{"formula": "TaTc", "sg": "Pm-3m", "case": "electron carriers", "xc": "r²SCAN+SOC", "remark": "The undoped crystal's own electrons and holes change the coefficient by 10 μV/K or more up to 10²¹ per cm³ at 300 K, up to 10²¹ at 600 K and up to 10²¹ at 900 K, and the second set's often at heavier doping and lower temperature too. Those values, of which some even have their sign reversed, hang on the overlap, and on giving electrons and holes the same relaxation time. HSE06 gives these bands no gap", "Seebeck coefficient at 900 K and a carrier concentration of 1e+18 cm⁻³ [μV/K]": 9, "Seebeck coefficient at 900 K and a carrier concentration of 1e+19 cm⁻³ [μV/K]": 9, "Seebeck coefficient at 900 K and a carrier concentration of 1e+20 cm⁻³ [μV/K]": 8, "Seebeck coefficient at 900 K and a carrier concentration of 1e+21 cm⁻³ [μV/K]": 7}
{"formula": "Ti2SeS3", "sg": "P-3m1", "xc": "r²SCAN+rVV10", "mean atomic volume [A^3/atom]": 20.0}
{"formula": "Rb2SnO2", "sg": "P212121", "case": "T = 300 K", "xc": "r2SCAN", "median mean free path (MFP) of heat-conducting phonons [nm]": 11, "κ-weighted median phonon speed [km/s]": 1.6, "median τph (heat carriers) [ps]": 6.9}
{"formula": "Hf2AgIn", "sg": "P4/mmm", "xc": "HSE06", "mean atomic volume [A^3/atom]": 20.5}
{"formula": "LaInTeO6", "sg": "P-31c", "xc": "r2SCAN", "NN Te–O separation [Å]": 1.93, "NN In–O separation [Å]": 2.16, "NN La–O separation [Å]": 2.46}
{"formula": "Sn4GeSe5", "sg": "I4", "xc": "r²SCAN+rVV10", "E_above_hull [meV per atom]": 54, "cohesive energy per atom [eV atom⁻¹]": 3.52, "crystal density [g cm⁻³]": 5.97, "formation energy per atom including spin-orbit coupling [eV atom⁻¹]": -0.368}
{"formula": "BaCaGa4O8", "sg": "Imm2", "case": "under 10 GPa pressure", "xc": "r2SCAN", "lowest q = 0 optical phonon frequency ν_opt (minus sign if imaginary) [1/cm]": 104.7, "ε∞ (isotropic average)": 3.384, "direction-averaged n(0)": 1.839}
{"formula": "calcite-type ScBO3", "case": "N_O defect", "xc": "r²SCAN with HSE06 band edges", "remark": "further charges may be stable", "no-phonon line energy for electron trapping by the defect in charge state 0 [eV]": 3.45, "Franck–Condon relaxation energy on electron trapping by the 0 charge state [eV]": 1.24, "mean phonon energy ħω for electron capture at q = 0 [meV]": 84, "lower bound on the Huang–Rhys factor S for electron capture in charge state 0": 14.6, "classical CC-diagram barrier to nonradiative electron trapping by a defect of charge 0 [eV]": 0.99, "luminescence band maximum for radiative capture of an electron by the defect with charge 0 [eV]": 2.22}
{"formula": "Y3AlTe4Se2", "sg": "Cmc21", "case": "temperature: 900, bands: hse06, carriers: holes, doping: 19", "xc": "AMSET without the carriers' screening of phonons (r²SCAN's bands fitted to HSE06's, with spin-orbit coupling)", "thermoelectric power from AMSET for 10¹⁹ holes/cm³ at 900 K [μV/K]": 393, "peak thermoelectric power factor (PF) for holes calculated with AMSET at 900 K [μW/(cm K²)]": 7.5, "maximum p-type power factor along the best axis at 900 K from AMSET [μW/(cm K²)]": 18.0, "ratio of the maximum p-type power factor along the best axis to the worst-axis power factor at the same carrier concentration (AMSET, 900 K)": 133.2, "maximum p-type thermoelectric figure of merit at 900 K (assumed κL)": 0.54}
{"formula": "GaCr12N6", "sg": "R-3", "xc": "r²SCAN, harmonic", "softest optical mode frequency at the Γ point (r2SCAN, negative for an unstable mode) [1/cm]": 112, "highest Γ-point phonon frequency without LO-TO splitting (r2SCAN) [1/cm]": 694, "r2SCAN minimum phonon frequency ω_min over cell-doubling modes (< 0 if imaginary) [1/cm]": 68, "wavenumber of the largest imaginary mode at the r²SCAN level (written as negative, 0 if absent) [1/cm]": 0, "maximum phonon frequency (r2SCAN) [1/cm]": 698, "r2SCAN phonon frequency averaged over all modes [1/cm]": 338}
{"formula": "CdZnS2", "sg": "P-4m2", "case": "v_Cd defect", "xc": "r²SCAN with HSE06 band edges", "remark": "further charges may be stable", "ε(2+/0) − Ev [eV]": 0.61, "Ec − ε(2+/0) [eV]": 1.93, "ε(-/2-) − Ev [eV]": 1.18, "Ec − ε(-/2-) [eV]": 1.36}
{"formula": "WCo8", "sg": "I4/mmm", "xc": "r2SCAN", "5d orbital population per W atom (occupied states)": 5.2, "band center ε_5d − EF of occupied W states [eV]": -3.68, "3d orbital population per Co atom (occupied states)": 7.8, "band center ε_3d − EF of occupied Co states [eV]": -2.90}